Calculated properties

When Au2 Bi2 Ca3 [Cmmm] is calculated with r2SCAN+rVV10, the unit-cell volume (14 atoms) is 369.0 Å³.